MgSiO3 in R3c by RPBE => unit cell volume (hexagonal axes) 267.5 Å³, number of atoms in the cell 30
Zn5Ag in P4/mmm by vdW-DF3-opt1 => unit cell volume (6 atoms) 86.31 Å³
Hf3Rh2Si3 in Cmcm by PBE => unit cell volume (32 atoms) 523.8 Å³
GaAl3O6 in R3 by PBE => unit cell volume (hexagonal axes) 272.1 Å³, number of atoms in the cell 30, volume per atom 9.071 Å³
SnSiO4 in P2221 by MACE-MPA-0 (machine-learned potential) => unit cell volume 223.9 Å³, number of formula units Z 2, volume per atom 18.66 Å³
MnAu2I4 in I-42m by r²SCAN+U+rVV10 => unit cell volume 484.7 Å³, number of atoms in the cell 14
CrMnP8 in P1 by r²SCAN+rVV10 => unit cell volume (Z = 1) 148.1 Å³
K2ZnCl2Br2 in I4/mmm by PET-OMat-S (machine-learned potential) => unit cell volume 416.8 Å³, number of formula units Z 2
CsKZnSiTe4 in I222 by PET-OMat-S+D3(BJ) (machine-learned potential) => unit cell volume 533.5 Å³, number of atoms in the cell 16
Zn2Ga3AlO8 in R-3m by PBEsol => unit cell volume (hexagonal axes) 427.3 Å³, number of formula units Z 3, volume per atom 10.17 Å³
CaIrAlGa5 in P4mm by r2SCAN => unit cell volume (8 atoms) 151.1 Å³, volume per atom 18.89 Å³
BaPd2Sn in Pnma by r²SCAN+rVV10 => unit cell volume (16 atoms) 383.0 Å³